First-principles data

Compound & Symmetry & Theory & Ratio of the largest to the smallest principal resistivity & Phonon-limited resistivity along the most conductive direction at room temperature [μΩ-cm] & Resistivity of a square wire of width 8 nm at room temperature [μΩ-cm] \\
\hline
NiAs-type PtBi & P63/mmc & GGA-PBEsol & 1.51 & 9.81 & 21.0 \\